DFT results

211 MAX phase Ta2AlC was studied in r2SCAN+rVV10, where its unit-cell volume (8 atoms) equals 113.4 Å³ and its volume per atom equals 14.17 Å³.
TiSn2 (space group I4/mcm) was studied in r2SCAN+D3(BJ)-ATM, where its unit-cell volume (12 atoms) equals 269.4 Å³.
Within r2SCAN+U, Cr2Si5O12 (space group C2, monoclinic) is found to have a conventional cell volume of 501.2 Å³ and a number of formula units Z of 2.
Within MACE-MPA-0 (machine-learned potential), Hf5TaGeC3 (space group P3m1) is found to have a conventional cell volume of 161.3 Å³ and a number of atoms in the cell of 10.
LaZrGa2Pb2 (space group Amm2) was studied in DFT-PBE, where its unit-cell volume (12 atoms) equals 310.1 Å³.
Within DFT-r2SCAN, Ta3Cl7 (space group Cmce, orthorhombic) is found to have a cell volume V of 1892 Å³ and a number of formula units Z of 8.
Within r2SCAN+rVV10, ZrSnF6 (space group P2/c, monoclinic) is found to have a unit cell volume (16 atoms) of 214.9 Å³.
TiTaC2 (space group P63/mmc, hexagonal) was studied in DFT-r2SCAN, where its cell volume V (Z = 2) equals 84.96 Å³ and its volume per atom equals 10.62 Å³.